{"compound": "NHCl", "space_group": "P-1", "method": "r2SCAN+rVV10", "enthalpy of formation [eV per atom]": -0.05}
{"compound": "Cs2PdCl4F", "space_group": "Cmmm", "method": "r²SCAN", "enthalpy of formation [eV per atom]": -1.70}
{"compound": "Dy4VFe3Sn7", "space_group": "Pmm2", "method": "GGA-PBE", "enthalpy of formation [eV per atom]": -0.25}
{"compound": "NaVWO6", "space_group": "R3", "system": "spin polarisation off", "method": "r²SCAN", "enthalpy of formation [eV per atom]": -2.36}
{"compound": "TiOF", "space_group": "P4/mmm", "method": "r2SCAN+rVV10", "enthalpy of formation [eV per atom]": -3.43}
{"compound": "KNdO2", "space_group": "R-3m", "method": "r²SCAN", "enthalpy of formation [eV per atom]": -2.85}
{"compound": "La2Se2S", "space_group": "P-3m1", "method": "GGA-PBEsol", "remark": "doubtful: it relaxed to a cell whose proportions differ from the given one's by over 8%", "enthalpy of formation [eV per atom]": -1.96}
{"compound": "CsMoF4", "space_group": "P2/m", "method": "r²SCAN", "enthalpy of formation [eV per atom]": -2.81}
{"compound": "CsRh2Si2", "space_group": "I4/mmm", "method": "r2SCAN+rVV10", "enthalpy of formation [eV per atom]": -0.55}
{"compound": "K2ZrO3", "space_group": "Pnma", "method": "MACE-MPA-0+D3(BJ) (machine-learned potential)", "enthalpy of formation [eV per atom]": -2.65}
{"compound": "Li2AuTaTe4", "space_group": "I222", "method": "r2SCAN+rVV10", "enthalpy of formation [eV per atom]": -0.56}
{"compound": "BaRhTeF", "space_group": "P4/nmm", "method": "r²SCAN", "enthalpy of formation [eV per atom]": -2.08}